Calculated properties

| Crystal | Symmetry | Theory | Result |
|---|---|---|---|
| LaRh₂P₂ | P4/nmm | r2SCAN | main component Vzz of the EFG tensor at La -1.19 ×10²¹ V/m²; quadrupole asymmetry parameter for lanthanum 0.00; absolute value of the nuclear quadrupole coupling constant of lanthanum 5.92 MHz; highest NQR transition frequency for La 1.27 MHz |
| Pb₂HgNpO₈ | Cmmm | r2SCAN | main component Vzz of the EFG tensor at Pb -22.1 ×10²¹ V/m²; quadrupole asymmetry parameter for lead 0.33 |
| Ti₃Ga₄ | I4/mmm | r2SCAN | main component Vzz of the EFG tensor at Ga -7.54 ×10²¹ V/m²; quadrupole asymmetry parameter for gallium 0.37; absolute value of the nuclear quadrupole coupling constant of gallium 31.2 MHz; highest NQR transition frequency for Ga 15.9 MHz |
| Y3Zn2Ga7 | Cmmm | r2SCAN | main component Vzz of the EFG tensor at Zn -0.46 ×10²¹ V/m²; quadrupole asymmetry parameter for zinc 0.90; absolute value of the nuclear quadrupole coupling constant of zinc 1.35 MHz; highest NQR transition frequency for Zn 0.362 MHz |
| Ca2RuRhSi2 | P-4m2 | r2SCAN | main component Vzz of the EFG tensor at Ca -1.04 ×10²¹ V/m²; quadrupole asymmetry parameter for calcium 0.17; absolute value of the nuclear quadrupole coupling constant of calcium 1.03 MHz; highest NQR transition frequency for Ca 0.219 MHz; main component Vzz of the EFG tensor at Ru 4.56 ×10²¹ V/m²; quadrupole asymmetry parameter for ruthenium 0.00 |
| Y₂Pd₉Sn | P4/mmm | r2SCAN | main component Vzz of the EFG tensor at Y 0.51 ×10²¹ V/m²; quadrupole asymmetry parameter for yttrium 0.00; main component Vzz of the EFG tensor at Sn -2.39 ×10²¹ V/m²; quadrupole asymmetry parameter for tin 0.00 |
| CH₄EuNaO₇P₂ | P2₁/c | r2SCAN+rVV10 | main component Vzz of the EFG tensor at Na 0.81 ×10²¹ V/m²; quadrupole asymmetry parameter for sodium 0.64; absolute value of the nuclear quadrupole coupling constant of sodium 2.04 MHz; highest NQR transition frequency for Na 1.09 MHz; main component Vzz of the EFG tensor at C 0.145 ×10²¹ V/m²; quadrupole asymmetry parameter for carbon 0.57 |
| Ca3NbAs3O | Pnma | r2SCAN | main component Vzz of the EFG tensor at Nb -5.69 ×10²¹ V/m²; quadrupole asymmetry parameter for niobium 0.28; absolute value of the nuclear quadrupole coupling constant of niobium 44.0 MHz; highest NQR transition frequency for Nb 7.29 MHz; main component Vzz of the EFG tensor at O 0.30 ×10²¹ V/m²; quadrupole asymmetry parameter for oxygen 0.39 |
| NH₄La(C₂O₄)₂ | P2₁/c | r2SCAN+rVV10 | main component Vzz of the EFG tensor at N 0.78 ×10²¹ V/m²; quadrupole asymmetry parameter for nitrogen 0.49; absolute value of the nuclear quadrupole coupling constant of nitrogen 0.388 MHz; highest NQR transition frequency for N 0.338 MHz; main component Vzz of the EFG tensor at La 9.73 ×10²¹ V/m²; quadrupole asymmetry parameter for lanthanum 0.33 |
| MnTa₄Se₈ | F-43m | r2SCAN | main component Vzz of the EFG tensor at Mn 0.009 ×10²¹ V/m²; quadrupole asymmetry parameter for manganese 0.00; absolute value of the nuclear quadrupole coupling constant of manganese 0.074 MHz; highest NQR transition frequency for Mn 0.022 MHz; main component Vzz of the EFG tensor at Ta 2.26 ×10²¹ V/m²; quadrupole asymmetry parameter for tantalum 0.01 |
| NiPd8Au2 | P-1 | r2SCAN | main component Vzz of the EFG tensor at Ni 2.11 ×10²¹ V/m²; quadrupole asymmetry parameter for nickel 0.42; absolute value of the nuclear quadrupole coupling constant of nickel 8.28 MHz; highest NQR transition frequency for Ni 4.26 MHz |
| Sr₈PdPt₂ | C2/m | r2SCAN | main component Vzz of the EFG tensor at Pd -4.08 ×10²¹ V/m²; quadrupole asymmetry parameter for palladium 0.13; absolute value of the nuclear quadrupole coupling constant of palladium 65.1 MHz; highest NQR transition frequency for Pd 19.5 MHz |
| VMoCr14 | Cmmm | r2SCAN | main component Vzz of the EFG tensor at V -0.98 ×10²¹ V/m²; quadrupole asymmetry parameter for vanadium 0.95; absolute value of the nuclear quadrupole coupling constant of vanadium 1.23 MHz; highest NQR transition frequency for V 0.237 MHz; main component Vzz of the EFG tensor at Mo -2.07 ×10²¹ V/m²; quadrupole asymmetry parameter for molybdenum 0.47 |
| CoTeSe₂ | P2₁/m | r2SCAN+rVV10 | main component Vzz of the EFG tensor at Co 1.68 ×10²¹ V/m²; quadrupole asymmetry parameter for cobalt 0.94; absolute value of the nuclear quadrupole coupling constant of cobalt 17.1 MHz; highest NQR transition frequency for Co 3.31 MHz; main component Vzz of the EFG tensor at Te -65.0 ×10²¹ V/m²; quadrupole asymmetry parameter for tellurium 0.06 |
| C₁₄H₁₁ClN₂OS | P-1 | r2SCAN+rVV10 | main component Vzz of the EFG tensor at O -15.2 ×10²¹ V/m²; quadrupole asymmetry parameter for oxygen 0.13; absolute value of the nuclear quadrupole coupling constant of oxygen 9.42 MHz; highest NQR transition frequency for O 2.82 MHz; main component Vzz of the EFG tensor at S 20.5 ×10²¹ V/m²; quadrupole asymmetry parameter for sulfur 0.79 |
| Ni₅Te₄ | I4/m | r2SCAN | main component Vzz of the EFG tensor at Te -11.9 ×10²¹ V/m²; quadrupole asymmetry parameter for tellurium 0.13 |
| TiTeS | P3m1 | r2SCAN+rVV10 | main component Vzz of the EFG tensor at Ti -1.34 ×10²¹ V/m²; quadrupole asymmetry parameter for titanium 0.00; absolute value of the nuclear quadrupole coupling constant of titanium 8.00 MHz; highest NQR transition frequency for Ti 1.71 MHz; main component Vzz of the EFG tensor at Te -21.3 ×10²¹ V/m²; quadrupole asymmetry parameter for tellurium 0.00 |
| La₄SbP₂O | Cmcm | r2SCAN+rVV10 | main component Vzz of the EFG tensor at Sb 13.7 ×10²¹ V/m²; quadrupole asymmetry parameter for antimony 0.24; absolute value of the nuclear quadrupole coupling constant of antimony 179 MHz; highest NQR transition frequency for Sb 53.2 MHz; main component Vzz of the EFG tensor at P 0.61 ×10²¹ V/m²; quadrupole asymmetry parameter for phosphorus 0.19 |
| Y₄CoRh | C2/c | r2SCAN | main component Vzz of the EFG tensor at Co -1.63 ×10²¹ V/m²; quadrupole asymmetry parameter for cobalt 0.50; absolute value of the nuclear quadrupole coupling constant of cobalt 16.5 MHz; highest NQR transition frequency for Co 3.45 MHz; main component Vzz of the EFG tensor at Rh 7.03 ×10²¹ V/m²; quadrupole asymmetry parameter for rhodium 0.32 |
| Y₂Se | Cmcm | r2SCAN+rVV10 | main component Vzz of the EFG tensor at Se 2.13 ×10²¹ V/m²; quadrupole asymmetry parameter for selenium 0.76 |
| CeRh₂O₅ | Pnma | r2SCAN | main component Vzz of the EFG tensor at Rh 3.31 ×10²¹ V/m²; quadrupole asymmetry parameter for rhodium 0.64 |
| CsPmSnS₃ | P2₁/m | r2SCAN+rVV10 | main component Vzz of the EFG tensor at Cs -9.24 ×10²¹ V/m²; quadrupole asymmetry parameter for cesium 0.32; absolute value of the nuclear quadrupole coupling constant of cesium 0.767 MHz; highest NQR transition frequency for Cs 0.163 MHz; main component Vzz of the EFG tensor at Sn -13.4 ×10²¹ V/m²; quadrupole asymmetry parameter for tin 0.01 |
| Ta₃CrAl₂C | Fd-3m | r2SCAN | main component Vzz of the EFG tensor at C -0.44 ×10²¹ V/m²; quadrupole asymmetry parameter for carbon 0.00 |
| Sc4HfRh5 | P4/mmm | r2SCAN | main component Vzz of the EFG tensor at Hf 3.68 ×10²¹ V/m²; quadrupole asymmetry parameter for hafnium 0.00; absolute value of the nuclear quadrupole coupling constant of hafnium 300 MHz; highest NQR transition frequency for Hf 64.2 MHz |